Computed values

| Formula | Symmetry | Theory | Minimum optical phonon frequency ω_min at the Γ point (imaginary modes negative) [1/cm] |
|---|---|---|---|
| Zn₂RuY | I4/mmm | PET-OMAD-S (machine-learned potential) | 122.0 |